Simulation summary

## AlPt3 (Pm-3m), +1.6% biaxial strain in the (110) plane, other dimensions held
r2SCAN results
lowest zone-center optical phonon frequency (negative if imaginary): 83.86 cm⁻¹

## rock-salt MgSe (Fm-3m), +3.6% uniaxial strain along [001]
LDA results
lowest zone-center optical phonon frequency (negative if imaginary): 119.5 cm⁻¹
one-third of the trace of the high-frequency dielectric tensor: 6.723
long-wavelength refractive index n∞ averaged over polarisation directions: 2.593
birefringence (ne − no): 0.027
experiment: unstrained MgSe (rock salt, Fm-3m): refractive index 2.44 (at 589 nm); unstrained MgSe (rock-salt, Fm-3m): electronic permittivity 5.95